Computed values

* AgInSiS4 (I-4): r²SCAN (remark: signs depend on the cell's orientation) piezoelectric strain coefficient d14 -9.6 pC/N, piezoelectric strain coefficient d15 -5.3 pC/N, piezoelectric strain coefficient d31 3.0 pC/N, piezoelectric strain coefficient d36 -17.7 pC/N
* NbOBr2 (C2): r²SCAN+rVV10 and r²SCAN (remark: signs depend on the cell's orientation) piezoelectric strain coefficient d14 1.1 pC/N, piezoelectric strain coefficient d16 -1.4 pC/N, piezoelectric strain coefficient d21 8.9 pC/N, piezoelectric strain coefficient d22 -32.6 pC/N, piezoelectric strain coefficient d23 3.6 pC/N, piezoelectric strain coefficient d25 2.2 pC/N
* Cu2ZnZrS4 (I-42m): r²SCAN (remark: signs depend on the cell's orientation) piezoelectric strain coefficient d14 6.1 pC/N, piezoelectric strain coefficient d36 5.0 pC/N
* defect zinc-blende Si3P4: r²SCAN (remark: signs depend on the cell's orientation) piezoelectric strain coefficient d14 1.3 pC/N
* TlErP2Se6 (P21): r²SCAN+rVV10 and r²SCAN (remark: signs depend on the cell's orientation) piezoelectric strain coefficient d14 4.2 pC/N, piezoelectric strain coefficient d16 -4.2 pC/N, piezoelectric strain coefficient d21 -0.9 pC/N, piezoelectric strain coefficient d22 -2.3 pC/N, piezoelectric strain coefficient d23 0.4 pC/N, piezoelectric strain coefficient d25 7.6 pC/N
* BaZn2(BO3)2 (P212121): r²SCAN (remark: signs depend on the cell's orientation) piezoelectric strain coefficient d14 10.5 pC/N, piezoelectric strain coefficient d25 -0.4 pC/N, piezoelectric strain coefficient d36 -1.5 pC/N
* SrZrTeO6 (P312): r²SCAN (remark: signs depend on the cell's orientation) piezoelectric strain coefficient d14 2.3 pC/N, piezoelectric strain coefficient d22 2.3 pC/N
* LiGaS2 (lithium gallium disulfide) (Pna21): r²SCAN (remark: signs depend on the cell's orientation) piezoelectric strain coefficient d15 -7.3 pC/N, piezoelectric strain coefficient d24 -3.6 pC/N, piezoelectric strain coefficient d31 -1.1 pC/N, piezoelectric strain coefficient d32 -3.4 pC/N, piezoelectric strain coefficient d33 3.9 pC/N
* ordered Sn0.25Ge0.5Si0.25 (I-42d): r²SCAN (remark: signs depend on the cell's orientation) piezoelectric strain coefficient d14 0.0 pC/N, piezoelectric strain coefficient d36 -0.6 pC/N
* K2SrCdSb2 (Pmc21): r²SCAN+rVV10 and r²SCAN (remark: signs depend on the cell's orientation) piezoelectric strain coefficient d15 10.1 pC/N, piezoelectric strain coefficient d24 22.0 pC/N, piezoelectric strain coefficient d31 8.1 pC/N, piezoelectric strain coefficient d32 7.3 pC/N, piezoelectric strain coefficient d33 -17.1 pC/N
* RbGa3 (I-4m2): r²SCAN (remark: signs depend on the cell's orientation) piezoelectric strain coefficient d15 4.8 pC/N, piezoelectric strain coefficient d31 -0.2 pC/N
* Cu3TaTe2S2 (Cmm2): r²SCAN (remark: signs depend on the cell's orientation) piezoelectric strain coefficient d15 4.9 pC/N, piezoelectric strain coefficient d24 -7.5 pC/N, piezoelectric strain coefficient d31 0.4 pC/N, piezoelectric strain coefficient d32 -2.6 pC/N, piezoelectric strain coefficient d33 0.1 pC/N
* Ca4LaO(BO3)3 (lanthanum calcium oxoborate) (Cm): r²SCAN (remark: signs depend on the cell's orientation) piezoelectric strain coefficient d31 3.1 pC/N, piezoelectric strain coefficient d32 2.8 pC/N, piezoelectric strain coefficient d33 -3.4 pC/N, piezoelectric strain coefficient d35 0.8 pC/N
* KYGeS4 (P21): r²SCAN+rVV10 and r²SCAN (remark: signs depend on the cell's orientation) piezoelectric strain coefficient d34 -5.8 pC/N, piezoelectric strain coefficient d36 1.7 pC/N
* In2Te2Se (Cc): r²SCAN+rVV10 and r²SCAN (remark: signs depend on the cell's orientation) piezoelectric strain coefficient d11 -5.5 pC/N, piezoelectric strain coefficient d12 5.5 pC/N, piezoelectric strain coefficient d13 0.0 pC/N, piezoelectric strain coefficient d15 -7.7 pC/N, piezoelectric strain coefficient d24 7.4 pC/N, piezoelectric strain coefficient d26 8.5 pC/N
* CuAl3Se5 (P1): r²SCAN (remark: signs depend on the cell's orientation) piezoelectric strain coefficient d21 0.4 pC/N, piezoelectric strain coefficient d22 -0.1 pC/N, piezoelectric strain coefficient d23 0.2 pC/N, piezoelectric strain coefficient d24 -1.1 pC/N, piezoelectric strain coefficient d25 -2.3 pC/N, piezoelectric strain coefficient d26 0.3 pC/N
* Pr(HCO2)3 (R3m): r²SCAN (remark: signs depend on the cell's orientation) piezoelectric strain coefficient d15 -8.0 pC/N, piezoelectric strain coefficient d22 4.4 pC/N, piezoelectric strain coefficient d31 0.4 pC/N, piezoelectric strain coefficient d33 -3.2 pC/N
* Al10Ge2O19 (Cmc21): r²SCAN (remark: signs depend on the cell's orientation) piezoelectric strain coefficient d15 0.4 pC/N, piezoelectric strain coefficient d24 -0.6 pC/N, piezoelectric strain coefficient d31 -1.2 pC/N, piezoelectric strain coefficient d32 1.0 pC/N, piezoelectric strain coefficient d33 1.2 pC/N
* BaSr3Sb2O (I4mm): r²SCAN+rVV10 and r²SCAN (remark: signs depend on the cell's orientation) piezoelectric strain coefficient d15 5.2 pC/N, piezoelectric strain coefficient d31 5.1 pC/N, piezoelectric strain coefficient d33 -19.2 pC/N
* Sm3Au3Sb4 (I-43d): r²SCAN+rVV10 and r²SCAN (remark: signs depend on the cell's orientation) piezoelectric strain coefficient d14 -14.5 pC/N
* K2Pb2O3 (I213): r²SCAN (remark: signs depend on the cell's orientation) piezoelectric strain coefficient d14 1.1 pC/N
* CrVAsO6 (P42nm): r²SCAN+U and HSE06 (remark: signs depend on the cell's orientation) piezoelectric strain coefficient d15 -3.3 pC/N, piezoelectric strain coefficient d31 -0.8 pC/N, piezoelectric strain coefficient d33 1.4 pC/N
* CuCdAlTe3 (Cm): r²SCAN+rVV10 and r²SCAN (remark: signs depend on the cell's orientation) piezoelectric strain coefficient d31 -0.1 pC/N, piezoelectric strain coefficient d32 0.0 pC/N, piezoelectric strain coefficient d33 0.5 pC/N, piezoelectric strain coefficient d35 -0.8 pC/N
* BaSi7P10 (P1): r²SCAN (remark: signs depend on the cell's orientation) piezoelectric strain coefficient d31 0.1 pC/N, piezoelectric strain coefficient d32 1.7 pC/N, piezoelectric strain coefficient d33 -2.6 pC/N, piezoelectric strain coefficient d34 -2.2 pC/N, piezoelectric strain coefficient d35 -2.2 pC/N, piezoelectric strain coefficient d36 -2.8 pC/N